Calculated properties

At the HSE06 hybrid DFT level, ZnHgBe2Se4 in Cm shows a calculated energy gap of 2.07 eV. According to HSE06 hybrid DFT, skutterudite Ir2Sn3S3 has a calculated energy gap of 1.31 eV. According to PBE0, a complex of Al substituting for B and C substituting for N (AlB–CN) in h-boron nitride in P6_3/mmc has a (+/0) thermodynamic transition level above the valence band edge of 1.21 eV and a (0/−) thermodynamic transition level above the valence band edge of 2.94 eV. According to r2SCAN+U, Co2Ca3Si4O14 in Cm has a DOS effective mass m_d* of the conduction band of 19 m₀, an effective density of states in the conduction band at 300 K of 2.1e+21 per cm³, an energy separation to the next conduction band of the same spin of 0.66 eV, an effective mass of a hole (m*_h) of 5.5 m₀, a density of states effective mass of holes of 7.1 m₀ and a N_V (300 K) of 4.8e+20 per cm³. According to HSE06 hybrid DFT, TiAlFeO5 in Cmc2_1 has a calculated energy gap of 3.69 eV. According to r2SCAN+U+rVV10, Mo2KO2Cl7 in C2/c has a nearest-neighbour bond length d(Mo–O) of 1.66 Å, a nearest-neighbour bond length d(Mo–Cl) of 2.33 Å and a nearest-neighbour bond length d(K–O) of 2.72 Å. At the HSE06 hybrid DFT level, cadmium metastannate in R-3 (fixed MgSnO3 cell) shows a calculated direct gap E_g,dir of 3.675 eV. In the lab, unstrained CdSnO3 (ilmenite, R-3) shows a band gap of 3.07 eV. At the WC level, MgAg2SnTe4 in I-42m (remark: doubtful: the gap is so narrow that the bands may be crossed or inverted) shows a calculated energy gap of 0.03 eV. At the r2SCAN meta-GGA level, GaKTe2 in I4/mcm shows a r2SCAN-calculated ε_inf of 6.87. According to r2SCAN meta-GGA, Ga3CuSm in I4mm has a shear modulus G of 48.0 GPa, a Young's modulus of 123 GPa, a Poisson's ratio ν of 0.28, a calculated density of 7.81 g/cm^3, a B of 93.2 GPa and a universal anisotropic index of 0.52. According to r2SCAN meta-GGA, AgUO6As in P-1 has a formation energy of -2.02 eV/atom. At the HSE06+SOC level, p-type transport in IrCuSiS4 in Imma shows a thermoelectric power at 600 K and a carrier density of 1e+18 cm⁻³ of 766 μV/K, a thermoelectric power at 600 K and a carrier density of 1e+19 cm⁻³ of 568 μV/K, a thermoelectric power at 600 K and a carrier density of 1e+20 cm⁻³ of 371 μV/K and a thermoelectric power at 600 K and a carrier density of 1e+21 cm⁻³ of 182 μV/K.